{"compound": "tetragonal titanium(II) selenide", "space_group": "P4/mmm", "method": "DFT-PBEsol", "electronic density of states near the Fermi level (within about 0.4 eV) [states/eV per atom]": 0.750, "Voigt–Reuss–Hill shear modulus [GPa]": 105.9, "VRH Young's modulus [GPa]": 250.7, "highest zone-center phonon frequency of the computed cell [cm-1]": 225.9, "isotropic Poisson ratio (VRH)": 0.184, "aggregate compressional wave velocity VP [km/s]": 6.392}
{"compound": "tetragonal Ba2ZnAl7", "space_group": "P-4m2", "method": "DFT-r2SCAN", "electronic density of states near the Fermi level (within about 0.4 eV) [states/eV per atom]": 0.282}
{"compound": "A-site-ordered perovskite LaFe4Cu3O12", "system": "neutral La-on-Cu antisite defect, cell size N_atoms = 40", "method": "DFT-PBEsol", "electronic density of states near the Fermi level (within about 0.4 eV) [states/eV per atom]": 0.604, "DOS spin polarization near EF [%]": -25.15, "total spin magnetic moment of the cell [μB]": 18.9, "highest spin moment of any atom [μB]": 2.037}
{"compound": "rhombohedral Zr2Ti4NbN7", "space_group": "R-3m", "system": "Sn atom occupying a Ti lattice site (site 2 of 2), 25% Sn doping", "method": "DFT-r2SCAN", "electronic density of states near the Fermi level (within about 0.4 eV) [states/eV per atom]": 0.293}